KLiF$_{2}$ (space group #62) was studied in DFT (r2SCAN), where its net magnetic moment equals 0.00 μB per formula unit.
Within DFT (r2SCAN), CsHSe (space group #129) is found to have a net magnetic moment of 0.00 μB per formula unit.
TiAlO₃ (space group R3c, no. 161) was studied in DFT (LDA) (remark: another spin order may be lower), where its net magnetic moment equals 0.99 μB per formula unit.
Within DFT (r2SCAN), Ho$_{5}$Ni$_{2}$Bi (space group #140) (remark: 4f moments left out) is found to have a net magnetic moment of 0.00 μB per formula unit.
Within PBEsol+D3(BJ), Cu$_{2}$SnGeO$_{6}$ (space group #25) (remark: not the ground state) is found to have a net magnetic moment of 1.22 μB per formula unit.
Within DFT (r2SCAN), La$_{2}$Sn$_{5}$ (space group #65) is found to have a net magnetic moment of 0.00 μB per formula unit.
Within DFT (LDA), Ti$_{3}$Cu$_{2}$In$_{3}$ (space group #189) is found to have a net magnetic moment of 0.00 μB per formula unit.
Within DFT (r2SCAN), GdHf$_{2}$N$_{3}$ (space group #164) is found to have a net magnetic moment of 0.00 μB per formula unit.
SrMgSi2 (space group Pnma) was studied in DFT (r2SCAN), where its net magnetic moment equals 0.00 μB per formula unit.
EuAg$_{2}$Si$_{2}$ (space group #69) was studied in TASK (remark: another spin order may be lower), where its net magnetic moment equals 6.81 μB per formula unit.
Within DFT (r2SCAN), Ba$_{3}$ScNiO$_{6}$ (space group #167) (remark: another spin order may be lower) is found to have a net magnetic moment of 1.00 μB per formula unit.
BaZnPtTe$_{3}$ (space group #62) was studied in DFT (r2SCAN), where its net magnetic moment equals 0.00 μB per formula unit.
PdRuSi (space group P-62m) was studied in vdW-DF-C09, where its net magnetic moment equals 0.09 μB per formula unit.
Sn$_{2}$SbSe (space group #166) was studied in DFT (r2SCAN), where its net magnetic moment equals 0.00 μB per formula unit.
BaBeGe$_{2}$Te$_{6}$ (space group #1) was studied in HSEsol, where its net magnetic moment equals 0.00 μB per formula unit.
Fe$_{4}$CoNi (space group #10) was studied in DFT (r2SCAN) (remark: another spin order may be lower), where its net magnetic moment equals 14.15 μB per formula unit.